{"formula": "U3Na2Po6", "sg": "C2/m", "xc": "r2SCAN+rVV10", "net spin moment [μ_B/atom]": 0.7}
{"formula": "CuSr2TeS5", "sg": "Cmc2_1", "xc": "r2SCAN", "net spin moment [μ_B/atom]": 0.0}
{"formula": "FeMnTi2", "sg": "P4/mmm", "xc": "r2SCAN", "net spin moment [μ_B/atom]": 0.4}
{"formula": "RuNb2Ta3", "sg": "Imma", "xc": "r2SCAN", "net spin moment [μ_B/atom]": 0.0}